Calculated properties

When Ag₁₄MnAu (P1̄) is calculated with DFT-PBEsol, the cell volume (Z = 1) is 264.8 Å³ and the volume per atom is 16.55 Å³.
When CuSi₂O₅ (P2/m) is calculated with r²SCAN+U+rVV10, the unit-cell volume is 91.44 Å³ and the number of atoms in the cell is 8.
We ran DFT-PBEsol on OsRuB₄ (Pmm2) and found that its conventional cell volume (Z = 1) is 53.67 Å³.
We ran PBE+D3(BJ) on WMoS₃Se (P3m1) and found that its unit-cell volume is 215.0 Å³ and its number of formula units Z is 2.
We ran MACE-MPA-0 (machine-learned potential) on Cs₂RuBr₂Cl₄ (I4/mmm) and found that its conventional cell volume is 631.0 Å³ and its number of formula units Z is 2.
When Al₄InP₃Se₃ (Pmm2) is calculated with DFT-r2SCAN, the unit cell volume is 260.3 Å³ and the number of atoms in the cell is 11.
We ran PET-MAD-S 1.6+D3(BJ) (machine-learned potential) on Ga₂BN₂P (Imm2) and found that its unit-cell volume is 137.3 Å³ and its number of formula units Z is 2.
We ran DFT-r2SCAN on LaMnTi₂O₆ (Pmc2₁) and found that its cell volume is 228.6 Å³ and its number of atoms in the cell is 20.
We ran SCAN on B20 RuGe (P2₁3) and found that its cell volume V (Z = 4) is 112.6 Å³.
When hafnium disulfide (P6₃mc) is calculated with rVV10, the volume of the unit cell (Z = 2) is 137.9 Å³.
We ran SevenNet-l3i5 (machine-learned potential) on Ni₂GaSnAl (Cm) and found that its volume of the conventional unit cell is 153.7 Å³, its number of formula units Z is 2 and its volume per atom is 15.37 Å³.
We ran DFT-r2SCAN on Sr₃Ti₂ZrO₉ (P3̄m1) and found that its conventional cell volume (15 atoms) is 190.0 Å³.
We ran DFT-r2SCAN on CdInSbTe (R3m) and found that its conventional cell volume (hexagonal axes) is 423.6 Å³ and its number of formula units Z is 3.
When Al₂CTe (I4̄2d) is calculated with DFT-r2SCAN, the conventional cell volume is 298.7 Å³ and the number of atoms in the cell is 16.
We ran DFT-r2SCAN on BaC2 (Cmmm) and found that its unit cell volume is 117.4 Å³ and its number of formula units Z is 2.
We ran DFT-PBEsol on PbMg₇Hg₈O₁₆ (C2/m) and found that its unit cell volume (64 atoms) is 897.3 Å³.
When elpasolite-type K₂NaGaF₆ (Fm3̄m) is calculated with DFT-r2SCAN, the volume of the conventional unit cell is 554.0 Å³, the number of atoms in the cell is 40 and the volume per atom is 13.85 Å³.
When Mg2ZrCl2F6 (C2/m) is calculated with DFT-r2SCAN, the unit cell volume is 403.7 Å³, the number of atoms in the cell is 22 and the volume per atom is 18.35 Å³.
When NaLiPb₂S₃ (Cm) is calculated with WC, the conventional cell volume (14 atoms) is 360.0 Å³.
We ran GFN1-xTB (tight binding) on Pb₃SeTe₂ (P3̄m1) and found that its cell volume V (Z = 1) is 171.8 Å³.
We ran DFT-PBEsol on AlB2-type TiB2 (P6/mmm) and found that its volume of the conventional unit cell is 25.15 Å³, its number of formula units Z is 1 and its volume per atom is 8.382 Å³.
When Li4Ag2BiSb (P-4m2) is calculated with DFT-PBEsol, the cell volume (Z = 1) is 146.1 Å³.
We ran DFT-HSE06 on Y₂ScGaN₄ (Pmmm) and found that its cell volume V is 101.6 Å³, its number of formula units Z is 1 and its volume per atom is 12.70 Å³.
When germanium monosulfide (R3m) is calculated with rev-vdW-DF2, the unit cell volume (hexagonal axes) is 122.7 Å³ and the number of atoms in the cell is 6.
When RuAuAg2 (Pmm2) is calculated with DFT-PBEsol, the cell volume (Z = 1) is 63.83 Å³ and the volume per atom is 15.96 Å³.
We ran MS-PBEl on pentalithium aluminate (P2/m) and found that its unit cell volume (Z = 1) is 79.20 Å³ and its volume per atom is 7.920 Å³.
When Ge₆SiO₈ (F4̄3m) is calculated with optB86b-vdW+U, the volume of the conventional unit cell is 969.5 Å³, the number of formula units Z is 4 and the volume per atom is 16.16 Å³.
When Zn₂SO₄ (P2/c) is calculated with DFT (LDA), the conventional cell volume (14 atoms) is 186.0 Å³ and the volume per atom is 13.29 Å³.
We ran rev-vdW-DF2 on Sn₃SiAs₄S₄ (P1) and found that its cell volume V (12 atoms) is 313.3 Å³.
We ran PET-OMat-S (machine-learned potential) on In₂B₃Sb₅ (R3m) and found that its cell volume V (hexagonal axes, 30 atoms) is 722.0 Å³ and its volume per atom is 24.07 Å³.
We ran DFT-r2SCAN on CeAu4Si12 (Im-3) and found that its volume of the unit cell is 608.6 Å³ and its number of atoms in the cell is 34.
We ran DFT-PBEsol on AuCu₃Sn₄ (P2/m) and found that its unit cell volume is 154.7 Å³ and its number of atoms in the cell is 8.